First-principles data

r²SCAN gives Zr$_2$ReRh in P4/mmm a minimum optical phonon frequency ω$_{min}$ at the Γ point (imaginary modes negative) of 119.5 1/cm.
HSE06 gives monoclinic tungsten trioxide in P2$_1$/c (remark: doubtful: this method may have relaxed the cell to another structure than the given one) a minimum optical phonon frequency ω$_{min}$ at the Γ point (imaginary modes negative) of 37.00 1/cm.
HSE06 gives Rb$_2$CuBr$_3$Cl in Amm2 (remark: not the ground state) a minimum optical phonon frequency ω$_{min}$ at the Γ point (imaginary modes negative) of 32.30 1/cm.
MACE-MPA-0 (machine-learned potential) gives ZrPd$_3$Au$_2$ in Cmmm (under biaxial strain of -1% in the (001) plane) a minimum optical phonon frequency ω$_{min}$ at the Γ point (imaginary modes negative) of 84.94 1/cm.
HSE06 gives CdCN2 in I-42d (+1.5% biaxial strain in the (100) plane, other dimensions held) a minimum optical phonon frequency ω$_{min}$ at the Γ point (imaginary modes negative) of 38.66 1/cm.
Stillinger-Weber (force field) predicts that ordered Cd$_{0.25}$Hg$_{0.25}$Zn$_{0.5}$S in Cm has a minimum optical phonon frequency ω$_{min}$ at the Γ point (imaginary modes negative) of 71.86 1/cm.
LDA gives ScBrI$_2$ in C2/m (at 6 GPa) a minimum optical phonon frequency ω$_{min}$ at the Γ point (imaginary modes negative) of 40.57 1/cm.
HSE06+D3 predicts that zirconium trisulfide in P2$_1$/m (under uniaxial strain of +2% in the [100] direction) has a minimum optical phonon frequency ω$_{min}$ at the Γ point (imaginary modes negative) of 76.74 1/cm.
PET-OMAD-S (machine-learned potential) predicts that SrCuSeF in P4/nmm (under uniaxial strain of +2% in the [110] direction) has a minimum optical phonon frequency ω$_{min}$ at the Γ point (imaginary modes negative) of 42.85 1/cm.
r2SCAN+rVV10 gives 2H-vanadium diselenide a minimum optical phonon frequency ω$_{min}$ at the Γ point (imaginary modes negative) of 23.19 1/cm.
rVV10 gives ordered MoSe$_{1.5}$Te$_{0.5}$ in C2/m a minimum optical phonon frequency ω$_{min}$ at the Γ point (imaginary modes negative) of 21.95 1/cm.
GGA-PBEsol gives Zr$_3$CuAl$_3$Sn$_2$ in P-62m a minimum optical phonon frequency ω$_{min}$ at the Γ point (imaginary modes negative) of 100.1 1/cm.
GGA-PBEsol gives TlSeS in P2$_1$/c a minimum optical phonon frequency ω$_{min}$ at the Γ point (imaginary modes negative) of 23.70 1/cm.
GGA-PBEsol gives AgRhS$_2$ in P-3m1 (in the NaRhS$_2$ lattice) a minimum optical phonon frequency ω$_{min}$ at the Γ point (imaginary modes negative) of -33.60 1/cm.
GGA-PBEsol predicts that La$_2$CuSi in Pmmm has a minimum optical phonon frequency ω$_{min}$ at the Γ point (imaginary modes negative) of 62.43 1/cm.
HSE06 gives Ba2PdH4 in I4/mmm a minimum optical phonon frequency ω$_{min}$ at the Γ point (imaginary modes negative) of 68.22 1/cm.